DFT results

formula & space group & method & result \\
\hline
Cu4InY & No. 216 & DFT (r2SCAN) & elastic tensor component C11 178 GPa; elastic tensor component C12 84.7 GPa; elastic tensor component C44 66.0 GPa \\
LaRh2Pt & R-3m & DFT (r2SCAN) & elastic tensor component C11 254 GPa; elastic tensor component C12 140 GPa; elastic tensor component C13 105 GPa; elastic tensor component C33 272 GPa; elastic tensor component C44 55.8 GPa; elastic tensor component C14 15.9 GPa \\
RhSbTb & No. 62 & DFT (r2SCAN) & elastic tensor component C44 52.0 GPa; elastic tensor component C55 49.0 GPa; elastic tensor component C66 38.7 GPa \\
C14H24Cl2N4O10 & No. 2 & r²SCAN+rVV10 & elastic tensor component C24 -2.5 GPa; elastic tensor component C25 0.4 GPa; elastic tensor component C26 4.6 GPa; elastic tensor component C34 2.9 GPa; elastic tensor component C35 0.8 GPa; elastic tensor component C36 -2.7 GPa \\
B4Bi2CaO10 & No. 2 & DFT (r2SCAN) & elastic tensor component C45 14.1 GPa; elastic tensor component C46 -8.5 GPa; elastic tensor component C56 0.8 GPa \\
Ba2Bi2Ca & No. 164 & r²SCAN+rVV10 & elastic tensor component C11 40.6 GPa; elastic tensor component C12 27.5 GPa; elastic tensor component C13 16.5 GPa; elastic tensor component C33 46.1 GPa; elastic tensor component C44 14.4 GPa; elastic tensor component C14 -6.0 GPa \\
CaNpO6Sr2 & No. 14 & DFT (r2SCAN) & elastic tensor component C11 182 GPa; elastic tensor component C12 83.0 GPa; elastic tensor component C13 74.8 GPa; elastic tensor component C22 183 GPa; elastic tensor component C23 70.3 GPa; elastic tensor component C33 176 GPa \\
Ge2Ni6P & No. 189 & DFT (r2SCAN) & elastic tensor component C11 300 GPa; elastic tensor component C12 146 GPa; elastic tensor component C13 172 GPa; elastic tensor component C33 206 GPa; elastic tensor component C44 89.5 GPa \\